DFT results

r2SCAN run on MnNb3Se6 (space group P6322), (0001) surface, ending in half a plane of Mn over 3 Se finished: tensile surface stress averaged over directions = 0.0 N/m
r2SCAN+D3(BJ) run on SbSeCl (space group #186), atomically thin sheet, 1-layer finished: cleavage energy = 0.3 J/m²
PBEsol run on intermetallic Lu3Pd6Ag2Au (space group #12) finished: longitudinal speed of sound in a polycrystal = 4.137 km/s, transverse speed of sound in a polycrystal = 2.090 km/s, elastic Debye temperature = 272.4 K
r2SCAN+SOC run on rubidium sodium lead oxide (RbNaPbO3) (space group #15) finished: r2SCAN gap with the coupling = 1.61 eV